DFT results

- hexagonal WB$_{2}$ (10$\bar{1}$2) covered by cubic Na (100): r²SCAN+rVV10 work of separation per unit area 1.45 J/m2, shortest nearest-neighbor distance across the interface 2.54 Å, Φ(Na) − Φ(WB$_{2}$) -2.05 eV
- SrSc2Te4 (Pnma): r²SCAN+rVV10 modulus of rigidity 26.4 GPa, elastic modulus (E) 67.2 GPa, transverse contraction ratio 0.27, volumetric mass density 5.32 g/cc, K 49.3 GPa, universal anisotropy index A^U 0.10